Simulation summary

1. Mo6Ti30BaN39 (P-31m, no. 162): DFT-r2SCAN conventional cell volume 776.7 Å³, number of formula units Z 1
2. Ti2CN4 (P-3m1, no. 164): DFT (LDA) conventional cell volume (Z = 1) 70.43 Å³, volume per atom 10.06 Å³
3. 36H-SiC (P3m1): DFT-r2SCAN conventional cell volume 743.8 Å³, number of formula units Z 36
4. MoWN2 (Cc, no. 9): DFT-r2SCAN conventional cell volume 326.1 Å³, number of formula units Z 8
5. Zn2K4GeSi (Amm2, no. 38): DFT-r2SCAN conventional cell volume 491.8 Å³, number of formula units Z 2
6. Y2TeSeH2 (P-6m2, no. 187): DFT-PBEsol conventional cell volume 104.0 Å³, number of formula units Z 1
7. Sc2InGa3N6 (P-3m1): GAM conventional cell volume 133.5 Å³, number of atoms in the cell 12
8. LaYSi2O7 (C2, no. 5): DFT-r2SCAN conventional cell volume 302.4 Å³, number of atoms in the cell 22
9. NiPdIr2 (R-3m, no. 166): DFT-r2SCAN conventional cell volume (hexagonal axes, 12 atoms) 163.1 Å³, volume per atom 13.59 Å³
10. Ga8Ag2Pd3 (P2/m, no. 10): DFT-r2SCAN conventional cell volume (Z = 1) 224.0 Å³
11. ScHfCo2 (Fm-3m): DFT-PBE conventional cell volume 248.7 Å³, number of formula units Z 4
12. IrY2Li3I4 (R-3m, no. 166): r2SCAN+rVV10 conventional cell volume (hexagonal axes, Z = 3) 806.1 Å³, volume per atom 26.87 Å³